First-principles data

[DFT (r2SCAN)] ScZn3 (space group No. 194): conventional cell volume = 128.6 Å³, number of atoms in the cell = 8
[DFT-PBEsol] cubic perovskite SrNbO3 (space group No. 221): unit cell volume (Z = 1) = 64.87 Å³
[MACE-MPA-0 (machine-learned potential)] MgCu2SiSeTe3 (space group No. 8): volume of the conventional unit cell (16 atoms) = 432.5 Å³
[r²SCAN+rVV10] TlBiS2 (thallium bismuth sulfide) (space group No. 166): volume of the conventional unit cell (hexagonal axes, Z = 3) = 321.6 Å³
[DFT-PBEsol] SrScIr4 (space group No. 216): conventional cell volume = 419.0 Å³, number of formula units Z = 4, volume per atom = 17.46 Å³
[PET-MAD-S 1.6+D3(BJ) (machine-learned potential)] K4SrSe2F2 (space group No. 123): conventional cell volume = 311.5 Å³, number of formula units Z = 1, volume per atom = 34.62 Å³
[BEEF-vdW] TlIrS2 (space group No. 194): unit cell volume (8 atoms) = 171.2 Å³
[DFT-PBE] Pb3Ge13 (space group No. 156): conventional cell volume (Z = 1) = 436.4 Å³, volume per atom = 27.27 Å³
[PBE+D3(BJ)] Al2B2As3P (space group P-6m2): volume of the conventional unit cell = 136.1 Å³, number of formula units Z = 1
[MACE-MPA-0 (machine-learned potential)] SrAl2SnO6 (space group R3): unit-cell volume (hexagonal axes, Z = 3) = 333.9 Å³, volume per atom = 11.13 Å³
[DFT (r2SCAN)] CaPt2ZnGa (space group No. 129): unit cell volume (Z = 2) = 183.8 Å³
[DFT (r2SCAN)] SnSi2CGe2 (space group I-4m2): volume of the unit cell = 228.9 Å³, number of formula units Z = 2
[DFT (LDA)] Mg2PbPBr3 (space group P4/mmm): unit cell volume (7 atoms) = 177.7 Å³
[PET-MAD-S 1.6 (machine-learned potential)] ordered Hg0.5Mg0.25Zn0.25Se (space group No. 39): unit-cell volume (32 atoms) = 862.4 Å³
[DFT-PBEsol] Be2Si2As3P (space group No. 6): cell volume = 146.5 Å³, number of formula units Z = 1
[hybrid DFT (HSE06)] ordered Mg0.5Cd0.5Te (space group No. 38): cell volume (16 atoms) = 563.7 Å³
[DFT-PBEsol] Na2BaSnCl6 (space group No. 146): unit cell volume (hexagonal axes) = 861.3 Å³, number of atoms in the cell = 30, volume per atom = 28.71 Å³
[DFT (r2SCAN)] SrYNi10 (space group No. 47): volume of the unit cell (12 atoms) = 164.3 Å³
[r²SCAN+rVV10] Ag2AlSnSe4 (space group I-4): cell volume = 430.2 Å³, number of formula units Z = 2
[rMS-RPBEl] CaMg2Pt3 (space group No. 123): cell volume = 103.2 Å³, number of formula units Z = 1
[PET-OMat-S (machine-learned potential)] V3C (space group No. 63): cell volume = 174.6 Å³, number of atoms in the cell = 16, volume per atom = 10.91 Å³
[HISS] HfPdNiAl (space group F-43m): unit cell volume (Z = 4) = 241.7 Å³
[PET-OMAD-S (machine-learned potential)] rock-salt CsBr (space group Fm-3m): volume of the unit cell (Z = 4) = 371.4 Å³
[DFT (r2SCAN)] Mg4AlSn (space group No. 123): cell volume = 149.5 Å³, number of formula units Z = 1